r2SCAN predicts that orthorhombic BaCaGaGe (Amm2, no. 38) has an interband ε2 (3 eV) of 11 and an interband ε2 (5 eV) of 5.7.